Calculated properties

At the PBEsol+DMFT at 600 K with a fixed double counting level, Ru3CrSi4 in R3 (double counting: fixed, bands: pbesol, kelvin: 600) shows a proportion of states on the magnetic ions at the poorer edge of the DMFT band gap, defined as 0 if the gap is absent or set by a broad band of 0.00 %.

According to PBEsol+DMFT at 600 K with a fixed double counting, Sc4FePd3Sb4 in P-43m (double counting: fixed, bands: pbesol, kelvin: 600) has a proportion of states on the magnetic ions at the poorer edge of the DMFT band gap, defined as 0 if the gap is absent or set by a broad band of 0.00 %.

At the r²SCAN+DMFT at 600 K with a fixed double counting level, MnY6Te2 in P-62m (double counting: fixed, bands: r2scan, kelvin: 600) shows a proportion of states on the magnetic ions at the poorer edge of the DMFT band gap, defined as 0 if the gap is absent or set by a broad band of 0.00 %.

According to PBEsol+DMFT at 600 K, V2Ir3O10 in P4_2/mnm (double counting: following, bands: pbesol, kelvin: 600) has a proportion of states on the magnetic ions at the poorer edge of the DMFT band gap, defined as 0 if the gap is absent or set by a broad band of 0.00 % and a Z_DMFT of 0.46.